Within r2SCAN+SOC, holes in the valence band of ThReB$_{4}$ (thorium rhenium boride) (Cmmm) (remark: The undoped crystal's own electrons and holes change the coefficient by 10 μV/K or more up to 10²¹ per cm³ at 300 K, up to 10²¹ at 600 K and up to 10²¹ at 900 K, and the second set's often at heavier doping and lower temperature too. Those values, of which some even have their sign reversed, hang on the overlap, and on giving electrons and holes the same relaxation time. r2SCAN can close a real gap. HSE06 gives these bands no gap) is found to have a thermopower S with 1e+18 carriers/cm³ at 900 K of -13 μV K⁻¹, a thermopower S with 1e+19 carriers/cm³ at 900 K of -13 μV K⁻¹, a thermopower S with 1e+20 carriers/cm³ at 900 K of -13 μV K⁻¹ and a thermopower S with 1e+21 carriers/cm³ at 900 K of -14 μV K⁻¹.
Within r2SCAN+SOC, holes in the valence band of CuMg$_{14}$AlO$_{16}$ (copper magnesium aluminum oxide) (P4/mmm) (remark: The undoped crystal's own electrons and holes change the coefficient by 10 μV/K or more up to 10¹⁹ per cm³ at 900 K, and the second set's often at heavier doping and lower temperature too. Those values, of which some even have their sign reversed, hang on the gap, and on giving electrons and holes the same relaxation time. r2SCAN usually makes a gap too narrow. HSE06 gives these bands a gap of 2.36 eV) is found to have a thermopower S with 1e+18 carriers/cm³ at 900 K of -5 μV K⁻¹, a thermopower S with 1e+19 carriers/cm³ at 900 K of 528 μV K⁻¹, a thermopower S with 1e+20 carriers/cm³ at 900 K of 347 μV K⁻¹ and a thermopower S with 1e+21 carriers/cm³ at 900 K of 138 μV K⁻¹.
Within r2SCAN+SOC, n-type conduction in In$_{2}$Se$_{3}$ (indium selenide) (Cc) is found to have a thermopower S with 1e+18 carriers/cm³ at 900 K of -402 μV K⁻¹, a thermopower S with 1e+19 carriers/cm³ at 900 K of -215 μV K⁻¹ and a thermopower S with 1e+20 carriers/cm³ at 900 K of -81 μV K⁻¹.
N-type conduction in monazite-type CaSO$_{4}$ (P2$_{1}$/c) was studied in HSE06+SOC, where its thermopower S with 1e+18 carriers/cm³ at 900 K equals -556 μV K⁻¹, its thermopower S with 1e+19 carriers/cm³ at 900 K equals -359 μV K⁻¹ and its thermopower S with 1e+20 carriers/cm³ at 900 K equals -177 μV K⁻¹.
Within r2SCAN+SOC, electrons in BaTe3 (P-421m) (remark: The undoped crystal's own electrons and holes change the coefficient by 10 μV/K or more up to 10¹⁸ per cm³ at 900 K, and the second set's often at heavier doping and lower temperature too. Those values hang on the gap, and on giving electrons and holes the same relaxation time. r2SCAN usually makes a gap too narrow. HSE06 gives these bands a gap of 1.38 eV) is found to have a thermopower S with 1e+18 carriers/cm³ at 900 K of -483 μV K⁻¹, a thermopower S with 1e+19 carriers/cm³ at 900 K of -472 μV K⁻¹, a thermopower S with 1e+20 carriers/cm³ at 900 K of -285 μV K⁻¹ and a thermopower S with 1e+21 carriers/cm³ at 900 K of -123 μV K⁻¹.
Within r2SCAN+SOC, n-type conduction in ErZnAsO (P4/nmm) is found to have a thermopower S with 1e+18 carriers/cm³ at 900 K of -778 μV K⁻¹, a thermopower S with 1e+19 carriers/cm³ at 900 K of -584 μV K⁻¹, a thermopower S with 1e+20 carriers/cm³ at 900 K of -387 μV K⁻¹ and a thermopower S with 1e+21 carriers/cm³ at 900 K of -201 μV K⁻¹.
Within r2SCAN+SOC, electrons in MgHgSi2As4 (I-4) is found to have a thermopower S with 1e+18 carriers/cm³ at 900 K of -475 μV K⁻¹, a thermopower S with 1e+19 carriers/cm³ at 900 K of -292 μV K⁻¹ and a thermopower S with 1e+20 carriers/cm³ at 900 K of -150 μV K⁻¹.
Within r2SCAN+SOC, n-type conduction in zircon-type SmAsO$_{4}$ is found to have a thermopower S with 1e+18 carriers/cm³ at 900 K of -543 μV K⁻¹, a thermopower S with 1e+19 carriers/cm³ at 900 K of -347 μV K⁻¹ and a thermopower S with 1e+20 carriers/cm³ at 900 K of -166 μV K⁻¹.
Within r2SCAN+SOC, n-type conduction in Ca$_{2}$Ag$_{3}$AsO$_{6}$ (C2/m) is found to have a thermopower S with 1e+18 carriers/cm³ at 900 K of -558 μV K⁻¹, a thermopower S with 1e+19 carriers/cm³ at 900 K of -362 μV K⁻¹ and a thermopower S with 1e+20 carriers/cm³ at 900 K of -177 μV K⁻¹.
Holes in the valence band of GaPO$_{4}$ (C222$_{1}$) was studied in r2SCAN+SOC (remark: The holes are so heavy that they may hop rather than move in bands, which the calculation assumes), where its thermopower S with 1e+18 carriers/cm³ at 900 K equals 870 μV K⁻¹, its thermopower S with 1e+19 carriers/cm³ at 900 K equals 672 μV K⁻¹, its thermopower S with 1e+20 carriers/cm³ at 900 K equals 474 μV K⁻¹ and its thermopower S with 1e+21 carriers/cm³ at 900 K equals 275 μV K⁻¹.
Within HSE06+SOC, holes in the valence band of delafossite AgRhO$_{2}$ (R$\bar{3}$m) is found to have a thermopower S with 1e+18 carriers/cm³ at 900 K of 848 μV K⁻¹, a thermopower S with 1e+19 carriers/cm³ at 900 K of 650 μV K⁻¹, a thermopower S with 1e+20 carriers/cm³ at 900 K of 452 μV K⁻¹ and a thermopower S with 1e+21 carriers/cm³ at 900 K of 255 μV K⁻¹.
Holes in the valence band of CdZnSn$_{2}$Sb$_{4}$ (cadmium zinc tin antimonide) (I$\bar{4}$) was studied in r2SCAN+SOC (remark: The undoped crystal's own electrons and holes change the coefficient by 10 μV/K or more up to 10¹⁹ per cm³ at 300 K, up to 10¹⁹ at 600 K and up to 10²⁰ at 900 K, and the second set's often at heavier doping and lower temperature too. Those values, of which some even have their sign reversed, hang on the gap, and on giving electrons and holes the same relaxation time. r2SCAN usually makes a gap too narrow), where its thermopower S with 1e+18 carriers/cm³ at 900 K equals -81 μV K⁻¹, its thermopower S with 1e+19 carriers/cm³ at 900 K equals -23 μV K⁻¹ and its thermopower S with 1e+20 carriers/cm³ at 900 K equals 158 μV K⁻¹.